ScPtZn (Cmcm) by r2SCAN meta-GGA -> constant-volume heat capacity at 50 K 25.2 J/(mol K), constant-volume heat capacity at 100 K 51.0 J/(mol K), constant-volume heat capacity at 200 K 67.2 J/(mol K), constant-volume heat capacity at 298 K 71.1 J/(mol K), constant-volume heat capacity at 600 K 73.8 J/(mol K), constant-volume heat capacity at 1000 K 74.4 J/(mol K)
NiCoCr$_4$S$_8$ (F$\bar{4}$3m) by r2SCAN meta-GGA -> constant-volume heat capacity at 50 K 42 J/(mol K), constant-volume heat capacity at 100 K 144 J/(mol K), constant-volume heat capacity at 200 K 265 J/(mol K), constant-volume heat capacity at 298 K 307 J/(mol K), constant-volume heat capacity at 600 K 337 J/(mol K), constant-volume heat capacity at 1000 K 344 J/(mol K)
Rb2AgPS4 (P-1) by r2SCAN+rVV10 -> constant-volume heat capacity at 50 K 78.4 J/(mol K), constant-volume heat capacity at 100 K 124.0 J/(mol K), constant-volume heat capacity at 200 K 163.2 J/(mol K), constant-volume heat capacity at 298 K 180.0 J/(mol K), constant-volume heat capacity at 600 K 193.6 J/(mol K), constant-volume heat capacity at 1000 K 197.6 J/(mol K)
Ba$_2$HfSnO$_6$ (Fm$\bar{3}$m) by r2SCAN meta-GGA -> constant-volume heat capacity at 50 K 44 J/(mol K), constant-volume heat capacity at 100 K 106 J/(mol K), constant-volume heat capacity at 200 K 174 J/(mol K), constant-volume heat capacity at 298 K 205 J/(mol K), constant-volume heat capacity at 600 K 236 J/(mol K), constant-volume heat capacity at 1000 K 244 J/(mol K)
SrGe2O5 (Cmce) by r2SCAN meta-GGA -> constant-volume heat capacity at 50 K 23.2 J/(mol K), constant-volume heat capacity at 100 K 60.0 J/(mol K), constant-volume heat capacity at 200 K 114.4 J/(mol K), constant-volume heat capacity at 298 K 146.4 J/(mol K), constant-volume heat capacity at 600 K 182.4 J/(mol K), constant-volume heat capacity at 1000 K 192.8 J/(mol K)
BaPtV2O8 (P-3) by r2SCAN meta-GGA -> constant-volume heat capacity at 50 K 47 J/(mol K), constant-volume heat capacity at 100 K 102 J/(mol K), constant-volume heat capacity at 200 K 176 J/(mol K), constant-volume heat capacity at 298 K 218 J/(mol K), constant-volume heat capacity at 600 K 270 J/(mol K), constant-volume heat capacity at 1000 K 288 J/(mol K)
Ca$_3$HfZr$_2$N$_6$ (C2/m) by r2SCAN meta-GGA -> constant-volume heat capacity at 50 K 26 J/(mol K), constant-volume heat capacity at 100 K 90 J/(mol K), constant-volume heat capacity at 200 K 190 J/(mol K), constant-volume heat capacity at 298 K 238 J/(mol K), constant-volume heat capacity at 600 K 281 J/(mol K), constant-volume heat capacity at 1000 K 293 J/(mol K)
TaN (I41md) by r2SCAN meta-GGA -> constant-volume heat capacity at 50 K 3.6 J/(mol K), constant-volume heat capacity at 100 K 14.0 J/(mol K), constant-volume heat capacity at 200 K 28.6 J/(mol K), constant-volume heat capacity at 298 K 37.2 J/(mol K), constant-volume heat capacity at 600 K 46.0 J/(mol K), constant-volume heat capacity at 1000 K 48.4 J/(mol K) [measured: TaN (phase not stated): heat capacity = 41 J/(mol K)]
BaAu$_2$SnSe$_3$S (P1) by r2SCAN+rVV10 -> constant-volume heat capacity at 50 K 97.6 J/(mol K), constant-volume heat capacity at 100 K 148.0 J/(mol K), constant-volume heat capacity at 200 K 181.6 J/(mol K), constant-volume heat capacity at 298 K 191.2 J/(mol K), constant-volume heat capacity at 600 K 197.6 J/(mol K), constant-volume heat capacity at 1000 K 198.4 J/(mol K)
double perovskite Ca$_2$ScNbO$_6$ by r2SCAN meta-GGA -> constant-volume heat capacity at 50 K 22 J/(mol K), constant-volume heat capacity at 100 K 77 J/(mol K), constant-volume heat capacity at 200 K 158 J/(mol K), constant-volume heat capacity at 298 K 196 J/(mol K), constant-volume heat capacity at 600 K 233 J/(mol K), constant-volume heat capacity at 1000 K 243 J/(mol K)
EuIr4In2Ge4 (I-42m) by r2SCAN meta-GGA -> constant-volume heat capacity at 50 K 98 J/(mol K), constant-volume heat capacity at 100 K 190 J/(mol K), constant-volume heat capacity at 200 K 246 J/(mol K), constant-volume heat capacity at 298 K 261 J/(mol K), constant-volume heat capacity at 600 K 271 J/(mol K), constant-volume heat capacity at 1000 K 273 J/(mol K)
Ta$_3$W(PO$_4$)$_6$ (R3) by r2SCAN+U -> constant-volume heat capacity at 50 K 92 J/(mol K), constant-volume heat capacity at 100 K 224 J/(mol K), constant-volume heat capacity at 200 K 422 J/(mol K), constant-volume heat capacity at 298 K 544 J/(mol K), constant-volume heat capacity at 600 K 724 J/(mol K), constant-volume heat capacity at 1000 K 796 J/(mol K)
ZnCr$_2$Se$_2$S$_2$ (F$\bar{4}$3m) by r2SCAN meta-GGA -> constant-volume heat capacity at 50 K 32.2 J/(mol K), constant-volume heat capacity at 100 K 88.2 J/(mol K), constant-volume heat capacity at 200 K 142.1 J/(mol K), constant-volume heat capacity at 298 K 158.2 J/(mol K), constant-volume heat capacity at 600 K 170.1 J/(mol K), constant-volume heat capacity at 1000 K 172.9 J/(mol K)
Sc$_3$CrO$_6$ (R$\bar{3}$) by r2SCAN+U -> constant-volume heat capacity at 50 K 10 J/(mol K), constant-volume heat capacity at 100 K 52 J/(mol K), constant-volume heat capacity at 200 K 138 J/(mol K), constant-volume heat capacity at 298 K 185 J/(mol K), constant-volume heat capacity at 600 K 230 J/(mol K), constant-volume heat capacity at 1000 K 242 J/(mol K)
Pr2Tl (Pmmn) by r2SCAN meta-GGA -> constant-volume heat capacity at 50 K 51.3 J/(mol K), constant-volume heat capacity at 100 K 67.2 J/(mol K), constant-volume heat capacity at 200 K 72.9 J/(mol K), constant-volume heat capacity at 298 K 73.8 J/(mol K), constant-volume heat capacity at 600 K 74.7 J/(mol K), constant-volume heat capacity at 1000 K 74.7 J/(mol K)
AgGe$_2$AsSe$_6$ (C2/c) by r2SCAN+rVV10 -> constant-volume heat capacity at 50 K 106 J/(mol K), constant-volume heat capacity at 100 K 176 J/(mol K), constant-volume heat capacity at 200 K 224 J/(mol K), constant-volume heat capacity at 298 K 237 J/(mol K), constant-volume heat capacity at 600 K 246 J/(mol K), constant-volume heat capacity at 1000 K 248 J/(mol K)